Simulation summary

At the r2SCAN+rVV10 level, orthorhombic Cs5SiP3 in Pnma shows a n(Cs 5p) per atom summed over filled states of 5.9, a cesium 5p band centre (filled states only, valence band top at zero) of -9.76 eV, a n(Si 3p) per atom summed over filled states of 2.6, a n(P 3p) per atom summed over filled states of 4.4 and a phosphorus 3p band centre (filled states only, valence band top at zero) of -1.35 eV.

According to r²SCAN, W4Rh5Zn in P4/mmm has a n(W 5d) per atom summed over filled states of 4.8, a W 5d-band center vs. E_F (occupied states) of -3.02 eV, a n(Rh 4d) per atom summed over filled states of 8.2, a Rh 4d-band center vs. E_F (occupied states) of -3.15 eV, a n(Zn 3d) per atom summed over filled states of 10 and a Zn 3d-band center vs. E_F (occupied states) of -7.10 eV.

At the r²SCAN level, orthorhombic Ba2NbSbO6 in Pmmn shows a n(Sb 5p) per atom summed over filled states of 1.5, an antimony 5p band centre (filled states only, valence band top at zero) of -4.57 eV, a n(O 2p) per atom summed over filled states of 5.0 and an oxygen 2p band centre (filled states only, valence band top at zero) of -3.36 eV.

At the r2SCAN+rVV10 level, orthorhombic Ba2OS in Pmn2_1 shows a n(Ba 5p) per atom summed over filled states of 6.0, a barium 5p band centre (filled states only, valence band top at zero) of -11.43 eV, a n(O 2p) per atom summed over filled states of 5.4, an oxygen 2p band centre (filled states only, valence band top at zero) of -1.04 eV, a n(S 3p) per atom summed over filled states of 5.4 and a sulfur 3p band centre (filled states only, valence band top at zero) of -0.88 eV.

According to r2SCAN+U, Co2Fe3Sb(PO4)6 in P1 has a n(Sb 5p) per atom summed over filled states of 1.1, an antimony 5p band centre (filled states only, valence band top at zero) of -7.27 eV, a n(P 3p) per atom summed over filled states of 1.0, a phosphorus 3p band centre (filled states only, valence band top at zero) of -5.36 eV, a n(O 2p) per atom summed over filled states of 5.1 and an oxygen 2p band centre (filled states only, valence band top at zero) of -3.16 eV.

At the r²SCAN level, tetragonal Ti2MoNi intermetallic in P4/mmm shows a n(Ti 3d) per atom summed over filled states of 2.8, a Ti 3d-band center vs. E_F (occupied states) of -1.83 eV, a n(Mo 4d) per atom summed over filled states of 5.6, a Mo 4d-band center vs. E_F (occupied states) of -1.81 eV, a n(Ni 3d) per atom summed over filled states of 8.8 and a Ni 3d-band center vs. E_F (occupied states) of -2.36 eV.

At the r²SCAN level, PaFeSi in Cmcm shows a n(Si 3p) per atom summed over filled states of 2.6 and a Si 3p-band center vs. E_F (occupied states) of -3.10 eV.